DFT results

compound & symmetry & case & functional & result \\
\hline
NaBeB4 & Cmcm & - & DFT-r2SCAN & ratio of the second-largest to the largest principal plasma energy 0.94; flat-surface solar absorptance 45 %; light transmittance τv of a layer of thickness 10 nm under daylight illumination 55 %; −ε1/ε2 at 633 nm 0.72; R(633 nm) 57 %; absolute reflectance anisotropy between polarizations at 633 nm 49 points \\
monoclinic C₅H₈N₄O₄ & Cc, #9 & - & r²SCAN+rVV10 shifted to the HSE06 gap & 589 nm refractive index for polarization 26° off the c-axis 1.56; index of refraction for b-polarized light (589 nm) 1.64; index of refraction at 45° to the a-axis for a wavelength of 589 nm 1.79 \\
Tl3MnIn3Cl8 & R-3m & - & DFT-HSE06 & calculated band-gap energy 2.6 eV \\
monoclinic Cu1 F4 Mg1 & P2₁/c, #14 & on the lattice of MgAgF4 & DFT-PBEsol & minimum optical phonon frequency ω_min at the Γ point (imaginary modes negative) 96.44 cm⁻¹ \\
orthorhombic Mg5 Pt6 Sb1 & Immm, #71 & - & DFT-r2SCAN & unscreened plasma frequency 5.06 eV; vF,rms 7.87 ×10⁵ m/s; ρλ 16.3 ×10⁻¹⁶ Ω m²; smallest intraband plasma frequency 3.60 eV; plasma frequency along the direction where it is highest 6.50 eV; resistivity–mean free path product along the best axis 9.71 ×10⁻¹⁶ Ω m² \\
CuScSb2S5 & Cmc21 & F on S's site, site 4a at 0 0.15 0.43 & DFT-HSE06 & transition level (-1/+1) above Ev 1.20 eV; transition level (-1/+1) below Ec 0.38 eV \\
monoclinic Ag1 Rb2 S8 U3 & Cm, #8 & - & r²SCAN+rVV10 & formation energy per atom -1.5 eV atom⁻¹ \\
tetragonal Ag2 Mn1 S4 Sn1 & I4̄, #82 & - & DFT-r2SCAN & single-crystal elastic constant C16 -0.3 GPa \\
orthorhombic Pt6 Rh5 Ru1 & Immm, #71 & - & DFT-r2SCAN & unscreened plasma frequency 4.59 eV; vF,rms 2.88 ×10⁵ m/s; ρλ 7.44 ×10⁻¹⁶ Ω m²; smallest intraband plasma frequency 4.50 eV; plasma frequency along the direction where it is highest 4.66 eV; resistivity–mean free path product along the best axis 7.11 ×10⁻¹⁶ Ω m² \\
monoclinic As2 Cs2 F10 O1 & P2₁/m, #11 & - & DFT-r2SCAN & energy above hull (E_hull) 3 meV atom⁻¹; atomization energy per atom 3.81 eV atom⁻¹; density 3.91 g/cm3 \\
orthorhombic N1 Zn1 Zr2 & Cmcm, #63 & - & DFT-r2SCAN & volume-normalized absorption cross section of a small nanosphere in water (400–700 nm) 16 μm²/μm³; volume-normalized absorption cross section of a small nanosphere in water (700–1350 nm) 4.9 μm²/μm³ \\
orthorhombic Mg1 Pt4 & Imma, #74 & - & DFT-r2SCAN & average Bader volume of Mg 5.0 Å3; average Bader volume of Pt 18.2 Å3 \\
Fm3̄m Mg₂Si (111)/Fd3̄m C (111) junction & - & - & r²SCAN+rVV10 & minimum interfacial distance 2.08 angstrom \\
orthorhombic Co2 Ga3 Sr1 & Cmcm, #63 & neutral Sr vacancy (VSr), 24-atom cell, from the pure elements & r²SCAN+rVV10 & ΔEf 2.2 eV \\
DyFe2Ge2 & I4/mmm & - & DFT-r2SCAN & PDOS(EF) of dysprosium 5d orbitals per eV per atom of Dy 0.35; PDOS(EF) of iron 3d orbitals per eV per atom of Fe 0.40; PDOS(EF) of germanium 4s orbitals per eV per atom of Ge 0.015; PDOS(EF) of germanium 4p orbitals per eV per atom of Ge 0.15 \\
orthorhombic Cu2 O5 V1 & Cmcm, #63 & - & DFT-r2SCAN & average volume per atom 12 A^3/atom \\
orthorhombic Cr1 Ge1 O5 Y1 & Pbam, #55 & - & r²SCAN+U & bulk modulus B0 186 GPa \\
trigonal ordered Rb₁.₅Li₀.₅MgCl₄ & P3̄m1, #164 & - & r²SCAN+rVV10 & energy above hull (E_hull) 60 meV atom⁻¹; atomization energy per atom 3.53 eV atom⁻¹; density 2.52 g/cm3 \\
Li2ScTlS2Se2 & P1 & -0.75% uniaxial strain along [010] & DFT-HSE06 & lattice parameter a 5.894 angstrom; lattice parameter b 5.837 angstrom; lattice parameter c 7.128 angstrom; density 4.036 g/cm3; mean nearest-neighbour distance 2.490 angstrom; shortest Tl–X distance (X in the first shell) 2.553 angstrom \\
Li2ClBr & I-42d & - & DFT-PBEsol & formation energy per atom -1.8 eV atom⁻¹ \\
tetragonal ordered EuCd₀.₅Zn₀.₅ & P4/mmm, #123 & - & DFT-r2SCAN & imaginary part of the interband dielectric function at 0.5 eV 51; imaginary part of the interband dielectric function at 0.75 eV 51; imaginary part of the interband dielectric function at 1 eV 29; imaginary part of the interband dielectric function at 1.25 eV 27; imaginary part of the interband dielectric function at 1.5 eV 15; imaginary part of the interband dielectric function at 2 eV 10 \\
orthorhombic Au5 Pd6 Sn1 & Immm, #71 & - & DFT-r2SCAN & Sn 5p orbital occupancy per atom 2.5; occupied Sn 5p band center relative to the Fermi level -4.33 eV \\
orthorhombic MgCl₂·4H₂O & Pbcn, #60 & - & r²SCAN+rVV10 & average Bader volume of Mg 4.9 Å3; average Bader volume of O 17.7 Å3; average Bader volume of H 2.1 Å3; average Bader volume of Cl 32.4 Å3 \\
AgCu2ZrCl8 & P-1 & - & r²SCAN+rVV10 shifted to the HSE06 gap & refractive index at 589 nm in a direction 38° from the b axis 1.84; 589 nm refractive index for polarization 42° off the c-axis 1.90; index of refraction at 38° to the a-axis for a wavelength of 589 nm 2.08 \\
monoclinic Cl2 Rh2 S1 Te1 & Cm, #8 & - & r²SCAN+rVV10 & electron effective mass at 10° from c* 0.35 mₑ; electron mass parallel to the b-axis 0.84 mₑ; electron effective mass in a direction tilted 10 degrees from the a axis 1.8 mₑ \\
orthorhombic Hg1 S3 Sn1 & C222₁, #20 & - & DFT-r2SCAN & density 5.05 g/cm3; E_hull (compound itself excluded from the hull) 59 meV atom⁻¹; atomization energy per atom 2.85 eV atom⁻¹ \\
orthorhombic Ba1 Cu3 Ga2 & Cmcm, #63 & - & DFT-r2SCAN & average volume per atom 18 A^3/atom \\
rhombohedral C2 P1 Ta3(101̄7) & R3m, #160 & - & DFT-r2SCAN & surface energy per unit area 1.6 J/m² \\
tetragonal Ag2 Pd1 Y3 & P4/mmm, #123 & at 0.5 GPa & DFT (LDA) & average volume per atom 21 A^3/atom \\
monoclinic Ir1 O12 Rb2 Te3 & C2/m, #12 & - & DFT-r2SCAN & formation energy per atom -1.3 eV atom⁻¹ \\
trigonal Cs1 Fe1 Mo2 O8 & P3̄, #147 & - & r²SCAN+SOC & MAE density -0.17 MJ/m³; magnetocrystalline anisotropy (MCA) -0.23 meV per magnetic atom \\
D023 Pd₃In & - & Pd 3d core level, reference: palladium, in space group 225 & DFT-r2SCAN & electron binding energy with the Fermi level taken as zero 335.59 eV; core-level shift 0.51 eV; initial-state contribution to the binding energy shift -0.14 eV; final-state contribution to the CLS 0.64 eV \\